r2SCAN+U run on LiCuMn2O6 in Cm, no. 8 finished: net magnetic moment μ = 0.00 μ_B/atom
r2SCAN with HSE06 band edges run on AgZn2InS4 in I-42m, no. 121, substitutional lithium on the zinc site (Li_Zn), optimal growth conditions for forming the defect (remark: further charges may be stable) finished: formation energy (charge -1, Fermi level at VBM) = 1.25 eV
DFT-r2SCAN run on strontium sulfite in P2_1/m, no. 11 finished: u_rms(Sr) along a at 298 K = 0.086 Å, u_rms(Sr) along b at 298 K = 0.093 Å, 298 K rms displacement ⟨u_c²⟩^(1/2) of strontium atoms = 0.094 Å, u_rms(S) along a at 298 K = 0.078 Å, u_rms(S) along b at 298 K = 0.089 Å, 298 K rms displacement ⟨u_c²⟩^(1/2) of sulfur atoms = 0.083 Å
DFT-HSE06 run on Ba2ThO4 in Pbam, no. 55 finished: computed minimum vertical gap between the valence and conduction bands = 4.68 eV, computed SOC-corrected band gap = 4.30 eV, computed minimum vertical band gap in the presence of SOC = 4.50 eV
DFT-r2SCAN run on LaCo2Ni3 in Pmma, no. 51 finished: formation energy = -0.08 eV/atom
DFT-HSE06 run on Sr3Sc2Si3O12 in Ia-3d, no. 230 finished: computed minimum vertical gap between the valence and conduction bands = 5.51 eV, computed SOC-corrected band gap = 5.51 eV
r2SCAN+rVV10 run on cubic NbC (100)/tetragonal MoO2 (001) interface finished: ideal work of separation = 1.59 J m-2, d_min (film–substrate) = 1.97 Å, work function difference (NbC minus MoO2) = -0.813 eV
DFT-r2SCAN run on Y7ScO12 in C2/c, (001) surface, ending in YO2 over YScO2, from the bulk band edges finished: VBM depth below vacuum = 5.41 eV
DFT-r2SCAN run on Ni4Si(231) surface in I4/m, no. 87, treated as non-magnetic finished: WF = 4.96 eV
MACE-MPA-0 (machine-learned potential) run on Li3Mg2BiO6 in C2/m, no. 12 finished: formation energy = -2.05 eV/atom
DFT-r2SCAN run on Sr4RhAu in P4/mmm, no. 123 finished: D(E_F) = 0.21 per eV per atom
DFT-r2SCAN run on Fe2Ni3Al in Cmmm finished: net magnetic moment μ = 1.15 μ_B/atom
r2SCAN+rVV10 run on zircon-type HfSiO4 (101)/cubic ScPtSb (110) interface finished: ideal work of separation = 1.35 J m-2, d_min (film–substrate) = 2.11 Å, interface dipole potential = -1.36 eV
r2SCAN+rVV10 run on SrLa2Se4 in Fd-3m finished: Se quadrupolar asymmetry parameter η_Q = 0.00
r2SCAN+rVV10 shifted to the HSE06 gap run on BaSr2MgBr8 in P2/m, no. 10 finished: refractive index extrapolated to infinite wavelength = 1.75, ion-clamped dielectric constant = 3.08, refractive index at 589 nm = 1.79, long-wavelength birefringence = 0.025, birefringence at 589 nm = 0.027, reciprocal dispersive power = 35
r2SCAN+rVV10 run on Sb4Te3 in R-3m (remark: metallic, and in good metals electrons carry most of the heat) finished: bulk-to-shear modulus ratio = 1.55, longitudinal sound velocity = 3.15 km s⁻¹, shear-wave speed c_s = 1.85 km s⁻¹, mean sound velocity v_m = 2.05 km s⁻¹, T_D = 192 K, minimal lattice thermal conductivity (k_min) = 0.38 W/(m K)